DFT results

| compound | space group | case | functional | remark | result | experiment |
|---|---|---|---|---|---|---|
| orthorhombic intermetallic Ca₃MgIn | Cmcm | - | r2SCAN | - | states at the Fermi level 0.58 per eV per atom | - |
| tetragonal titanium molybdenum germanide (Ti₂MoGe₂) | P4/mbm | - | r2SCAN+D3(BJ)-ATM | - | calculated band gap 0.0 eV | - |
| amorphous zirconium lanthanum oxynitride (Zr₀.₈₅La₀.₁₅O₁.₁₇₂N₀.₅₀₂) | - | - | r2SCAN+rVV10 | a learned potential made the glass | harmonic heat capacity (500 K) 0.484 J/(g K); harmonic heat capacity (600 K) 0.499 J/(g K) | - |
| tetragonal ZnCrY₂As₂O₂ | P4̄m2 | - | r2SCAN | - | permittivity at 633 nm (ε1) 8.9; permittivity at 633 nm (ε2) 0.62 | - |
| Ni2Pt4Cu5 | P2/m | - | r2SCAN | - | states at the Fermi level per eV per atom of its element (Ni 3d) 1.07; states at the Fermi level per eV per atom of its element (Pt 5d) 0.60; states at the Fermi level per eV per atom of its element (Cu 3d) 0.20 | - |
| rhombohedral BaMg(CO₃)₂ (barium magnesium carbonate) | R3̄c | O vacancy, in the growth that favours it most | r2SCAN with HSE06 band edges | - | formation energy with Fermi level at valence band top (charge +2) -3.06 eV; formation energy with Fermi level at valence band top (charge +1) -0.21 eV; formation energy with Fermi level at valence band top (charge 0) 2.31 eV; formation energy with Fermi level at valence band top (charge -1) 7.59 eV; formation energy with Fermi level at valence band top (charge -2) 13.79 eV | - |
| Pr2Rh3Ge5 | Ibam | - | r2SCAN | - | states at the Fermi level per eV per atom of its element (Pr 5d) 0.51; states at the Fermi level per eV per atom of its element (Rh 4d) 0.48; states at the Fermi level per eV per atom of its element (Ge 4s) 0.034; states at the Fermi level per eV per atom of its element (Ge 4p) 0.27 | - |
| triclinic TlPTeO₅ | P1̄ | - | r2SCAN with spin–orbit coupling | - | valence spin splitting 0.00 meV; valence spin splitting coefficient α 0.00 eV Å; conduction spin splitting 0.00 meV; conduction spin splitting coefficient α 0.00 eV Å | - |
| trigonal sodium zirconium nitride (Na₂ZrN₂) | P3̄m1 | - | rev-vdW-DF2 | - | formation energy -0.8 eV per atom | - |
| rhombohedral intermetallic Mn₂Cu₃Ga | R3̄m | (123̄2) slab | r2SCAN | - | work function 4.3 eV | - |
| monoclinic Ga₃Cd₃Sb₃SeS₂ | Cm | - | PBEsol | doubtful: it relaxed to a cell whose proportions differ from the given one's by over 8% | volume 27 Å³ per atom | - |
| tetragonal Si₄CGe₃ | P4̄m2 | As dopant on a Ge site (site 1 of 2), 1 in 12 | HSE06 | - | density of states within about 0.4 eV of the Fermi level 0.122 states/eV per atom | - |
| hexagonal potassium gold telluride (KAuTe) | P6₃/mmc | - | r2SCAN+rVV10 | - | bulk over shear modulus 1.87; longitudinal sound speed 2.97 km/s; transverse sound speed 1.66 km/s; mean sound speed 1.85 km/s; Debye temperature 176 K; minimum lattice thermal conductivity 0.36 W/(m K) | - |
| triclinic C₁₆H₂₂ORu | P1̄ | - | r2SCAN+rVV10 shifted to the HSE06 gap | - | onset of direct absorption at 1 per μm 4.51 eV; calculated onset above band gap 0.00 eV; onset of direct absorption at 10 per μm 4.70 eV; direct absorption at 589 nm 0.00 per μm; efficiency of an ideal solar cell 0.5 μm thick by direct absorption 0.0 % | - |
| monoclinic scandium gallium chromium selenide (ScGa₂CrSe₆) | Cm | - | r2SCAN+rVV10 | - | density 4.98 g/cm³; energy above competing phases 15 meV/atom; cohesive energy 4.07 eV/atom | - |
| A15 PtNb₃ | Pm3̄n | - | r2SCAN | - | electron phonon coupling lambda 2.38; three lowest branches share of lambda 38 %; superconducting temperature 27 K; superconducting temperature anisotropic 25 K; superconducting temperature by McMillan's formula 22 K; superconducting temperature by Allen and Dynes formula 27 K | superconducting temperature 10.9 K (A15, annealed at 900 C, order parameter 1.00) |
| monoclinic gallium hafnium telluride (GaHf₂Te₄) | C2/m | - | r2SCAN+rVV10 | - | wavelength (dip in reflectance) 470 nm; reflectance (dip in reflectance) 28 % | - |
| ZnTiO3 | R-3c | electrons | HSE06 with spin–orbit coupling | - | Seebeck coefficient at 300 K (doping 1e+18 per cm³) -711 μV/K; Seebeck coefficient at 300 K (doping 1e+19 per cm³) -513 μV/K; Seebeck coefficient at 300 K (doping 1e+20 per cm³) -317 μV/K; Seebeck coefficient at 300 K (doping 1e+21 per cm³) -135 μV/K | - |
| cubic intermetallic Ba₂PdCuZn₆ | Fm3̄m | - | r2SCAN | - | volume 23 Å³ per atom | - |
| tetragonal neodymium osmium boride (NdOs₄B₄) | P4₂/n | - | r2SCAN | - | field gradient Vzz (B) 1.47 ×10²¹ V/m²; quadrupole coupling size (B) 1.44 MHz; highest NQR line (B) 0.739 MHz | - |
| tetragonal AgRaSH | P4/nmm | - | PET-MAD-S 1.6 (machine-learned potential) | - | elastic constant C44 19.21 GPa; Poisson's ratio (Hill average) 0.327; longitudinal speed of sound in a polycrystal 3.172 km/s; transverse speed of sound in a polycrystal 1.608 km/s; elastic Debye temperature 188.7 K | - |
| monoclinic MgNa₄Ge₂S₆ | C2 | - | r2SCAN | - | energy above hull 0.0 meV/atom; cohesive energy 3.57 eV/atom; density 2.73 g/cm³ | - |
| orthorhombic Ga₂Rb₂P₂S₉ | Pmn2₁ | - | r2SCAN+rVV10 | - | field gradient Vzz (Ga) -4.67 ×10²¹ V/m²; field gradient's asymmetry (Ga) 0.92; quadrupole coupling size (Ga) 19.3 MHz; highest NQR line (Ga) 10.9 MHz | - |
| O1-nickel(IV) oxide | P3̄m1 | - | r2SCAN+U+rVV10 | without LO-TO splitting | highest zone-center phonon frequency 692 cm⁻¹ | - |